DFT results

[PBEsol] BaSrCaFeO5 (Imm2), at 2 GPa: average volume per atom = 13.3 Å³/atom